Crystal  Space group  Theory  Remark  Net magnetic moment [μB per formula unit]
hexagonal NpBr₃  P6₃/m, no. 176  WC  other calculations of this phase find no net moment  4.0